First-principles data

PbCsBr$_2$Cl (Cmc2$_1$) was studied in r²SCAN+SOC, where its conventional cell volume equals 739.8 Å³ and its number of atoms in the cell equals 20.
SrZrTeO6 (P312) was studied in r²SCAN, where its conventional cell volume (Z = 1) equals 133.9 Å³.
Within GGA-PBEsol, AlNaSi (P$\bar{6}$m2) is found to have a conventional cell volume of 70.42 Å³, a number of atoms in the cell of 3 and a volume per atom of 23.47 Å³.
Co$_3$ZrB (Pm$\bar{3}$m) was studied in LDA, where its conventional cell volume (Z = 1) equals 54.62 Å³ and its volume per atom equals 10.92 Å³.
silver antimony ditelluride (P4$_2$/mmc) was studied in GGA-PBE, where its conventional cell volume (16 atoms) equals 455.4 Å³.
In$_3$AlLa$_4$O$_4$ (I4mm) was studied in r²SCAN, where its conventional cell volume equals 564.8 Å³ and its number of formula units Z equals 2.
Within GGA-PBE, TiSc$_2$BaO$_6$ (R32) is found to have a conventional cell volume (hexagonal axes) of 408.8 Å³ and a number of atoms in the cell of 30.
Within r²SCAN+rVV10, germanium monotelluride (Pnma) is found to have a conventional cell volume of 226.8 Å³, a number of formula units Z of 4 and a volume per atom of 28.35 Å³.
Within r²SCAN, GaPt$_3$Mn$_2$ (C2/m) is found to have a conventional cell volume (Z = 4) of 352.3 Å³.
Within r²SCAN, Ni$_9$Fe$_{11}$Si$_{12}$ (Amm2) is found to have a conventional cell volume (Z = 2) of 720.0 Å³ and a volume per atom of 11.25 Å³.
Within r²SCAN, Ta3W2AuSb (Cmmm) is found to have a conventional cell volume of 544.9 Å³ and a number of formula units Z of 4.
Within r²SCAN, Ni$_4$NaP$_3$ (P4/mmm) is found to have a conventional cell volume of 102.3 Å³ and a number of formula units Z of 1.
Within SevenNet-l3i5 (machine-learned potential), MgBaGe (P4/nmm) is found to have a conventional cell volume of 179.9 Å³ and a number of formula units Z of 2.
rocksalt hafnium mononitride was studied in GGA-PBEsol, where its conventional cell volume equals 90.54 Å³ and its number of formula units Z equals 4.
potassium trichlorocuprate(II) (C2/m) was studied in HSE, where its conventional cell volume equals 296.0 Å³ and its number of formula units Z equals 2.
Within r²SCAN, ZnPd$_6$Ca$_2$B (R$\bar{3}$m) is found to have a conventional cell volume (hexagonal axes, 30 atoms) of 529.2 Å³.
Within GGA-PBEsol, Pb2ZrTiO6 (P4/mmm) is found to have a conventional cell volume of 130.8 Å³ and a number of atoms in the cell of 10.
strontium diphosphate (C2/m) was studied in r²SCAN+D3(BJ), where its conventional cell volume (22 atoms) equals 320.7 Å³ and its volume per atom equals 14.58 Å³.
Within GGA-PBEsol, Rb2S (Pnma) is found to have a conventional cell volume of 408.0 Å³ and a number of formula units Z of 4.
Within r²SCAN+rVV10, CoSO$_4$F (P$\bar{1}$) is found to have a conventional cell volume of 161.8 Å³, a number of formula units Z of 2 and a volume per atom of 11.56 Å³.
Within rVV10, tantalum(IV) telluride (P$\bar{6}$m2) is found to have a conventional cell volume of 335.8 Å³ and a number of atoms in the cell of 12.
Within HISS, EuC2 (I4/mmm) is found to have a conventional cell volume (6 atoms) of 110.3 Å³ and a volume per atom of 18.38 Å³.
Within r²SCAN, Ba8Ir4CuAu3 (R3m) is found to have a conventional cell volume (hexagonal axes) of 1826 Å³ and a number of formula units Z of 3.
Within PET-OMat-S (machine-learned potential), Cd$_4$Rh$_7$PdBa$_4$ (Cm) is found to have a conventional cell volume of 851.8 Å³ and a number of formula units Z of 2.